Calculated properties

Ag4 Ge1 Se8 Ti1 Zn2 [C2] / PET-MAD-S 1.6 (machine-learned potential) / unit cell volume (32 atoms): 797.9 Å³
Cs2 Sn1 Te4 Zn1 [I-42m] / GAM / unit cell volume: 692.5 Å³ / number of formula units Z: 2 / volume per atom: 43.28 Å³
WRuSi4 [C2/m] / BLYP / unit cell volume (12 atoms): 171.6 Å³ / volume per atom: 14.30 Å³
Be1 Mn3 Pt1 [R3m] / r2SCAN meta-GGA / unit cell volume (hexagonal axes): 195.9 Å³ / number of formula units Z: 3 / volume per atom: 13.06 Å³